- PdCuZn2 (Fm-3m): r²SCAN bulk modulus 147 GPa, shear modulus 28 GPa, Young's modulus 78 GPa